Calculated properties

## Bi2AlS4I (C2/m, no. 12)
r²SCAN results
volume of the conventional unit cell: 423.3 Å³
number of atoms in the cell: 16

## alpha-NaFeO2-type KBiS2
DFT-LDA results
volume of the conventional unit cell (hexagonal axes): 310.3 Å³
number of atoms in the cell: 12

## VNiSi (F-43m)
r²SCAN results
volume of the conventional unit cell: 161.6 Å³
number of formula units Z: 4

## Hf2MnRh (Fm-3m)
GGA-PBE results
volume of the conventional unit cell: 265.8 Å³
number of formula units Z: 4

## KNaPdO2 (Imm2)
r²SCAN+rVV10 results
volume of the conventional unit cell (10 atoms): 144.6 Å³
volume per atom: 14.46 Å³

## ZnGe3C2 (P3m1, no. 156)
r²SCAN results
volume of the conventional unit cell (6 atoms): 92.78 Å³
volume per atom: 15.46 Å³

## zinc-blende HgSe (F-43m, no. 216)
GGA-PBE results
volume of the conventional unit cell (Z = 4): 245.3 Å³

## BiIrS (P213)
r²SCAN results
volume of the conventional unit cell (12 atoms): 236.6 Å³

## Nb2C (P-3m1, no. 164)
GGA-PBEsol results
volume of the conventional unit cell: 41.44 Å³
number of formula units Z: 1

## Ga5PAs2Sb2 (Imm2, no. 44)
SOGGA results
volume of the conventional unit cell: 480.1 Å³
number of atoms in the cell: 20

## AgSF6 (Fm-3m, no. 225)
GGA-PBEsol results
volume of the conventional unit cell: 539.0 Å³
number of formula units Z: 4

## Zr2TaC2 (C2/c, no. 15)
GGA-PBEsol results
volume of the conventional unit cell (20 atoms): 288.8 Å³
volume per atom: 14.44 Å³